First-principles data

- yttrium hafnate pyrochlore, mobile holes (h⁺): HSE06 + spin-orbit coupling Seebeck coefficient at 300 K (doping 1e+18 per cm³) 608 μV/K, Seebeck coefficient at 300 K (doping 1e+19 per cm³) 412 μV/K, Seebeck coefficient at 300 K (doping 1e+20 per cm³) 235 μV/K, Seebeck coefficient at 300 K (doping 1e+21 per cm³) 126 μV/K
- NaS2Tm in #166, conduction electrons: r2SCAN + spin-orbit coupling Seebeck coefficient at 300 K (doping 1e+18 per cm³) -535 μV/K, Seebeck coefficient at 300 K (doping 1e+19 per cm³) -339 μV/K, Seebeck coefficient at 300 K (doping 1e+20 per cm³) -156 μV/K, Seebeck coefficient at 300 K (doping 1e+21 per cm³) -43 μV/K
- mercury(II) hydroxide nitrate in #14, mobile holes (h⁺): HSE06 + spin-orbit coupling (remark: The holes are so heavy that they may hop rather than move in bands, which the calculation assumes) Seebeck coefficient at 300 K (doping 1e+18 per cm³) 768 μV/K, Seebeck coefficient at 300 K (doping 1e+19 per cm³) 570 μV/K, Seebeck coefficient at 300 K (doping 1e+20 per cm³) 372 μV/K, Seebeck coefficient at 300 K (doping 1e+21 per cm³) 177 μV/K
- alpha-As2Te3 in C2/m, holes: HSE06 + spin-orbit coupling Seebeck coefficient at 300 K (doping 1e+18 per cm³) 430 μV/K, Seebeck coefficient at 300 K (doping 1e+19 per cm³) 236 μV/K, Seebeck coefficient at 300 K (doping 1e+20 per cm³) 95 μV/K, Seebeck coefficient at 300 K (doping 1e+21 per cm³) 44 μV/K
- Ag2Ga2Te3Se in C2, electrons: r2SCAN + spin-orbit coupling (remark: The undoped crystal's own electrons and holes change the coefficient by 10 μV/K or more up to 10¹⁸ per cm³ at 900 K, and the second set's often at heavier doping and lower temperature too. Those values hang on the gap, and on giving electrons and holes the same relaxation time. r2SCAN usually makes a gap too narrow. HSE06 gives these bands a gap of 1.11 eV) Seebeck coefficient at 300 K (doping 1e+18 per cm³) -188 μV/K, Seebeck coefficient at 300 K (doping 1e+19 per cm³) -62 μV/K
- Al2CTe in #122, conduction electrons: HSE06 + spin-orbit coupling Seebeck coefficient at 300 K (doping 1e+18 per cm³) -342 μV/K, Seebeck coefficient at 300 K (doping 1e+19 per cm³) -159 μV/K, Seebeck coefficient at 300 K (doping 1e+20 per cm³) -45 μV/K
- CaO11P2Ta2 in #15, conduction electrons: r2SCAN + spin-orbit coupling Seebeck coefficient at 300 K (doping 1e+18 per cm³) -675 μV/K, Seebeck coefficient at 300 K (doping 1e+19 per cm³) -477 μV/K, Seebeck coefficient at 300 K (doping 1e+20 per cm³) -281 μV/K, Seebeck coefficient at 300 K (doping 1e+21 per cm³) -96 μV/K
- phosphenic fluoride in #19, mobile holes (h⁺): r2SCAN + spin-orbit coupling (remark: The holes are so heavy that they may hop rather than move in bands, which the calculation assumes) Seebeck coefficient at 300 K (doping 1e+18 per cm³) 772 μV/K, Seebeck coefficient at 300 K (doping 1e+19 per cm³) 574 μV/K, Seebeck coefficient at 300 K (doping 1e+20 per cm³) 376 μV/K, Seebeck coefficient at 300 K (doping 1e+21 per cm³) 186 μV/K